Computed values

r2SCAN+D3 run on CsCl-type AlSc finished: conventional cell volume (Z = 1) = 37.54 Å³, volume per atom = 18.77 Å³
r2SCAN run on GaCdAsS (No. 160) finished: unit cell volume (hexagonal axes, 12 atoms) = 287.1 Å³, volume per atom = 23.92 Å³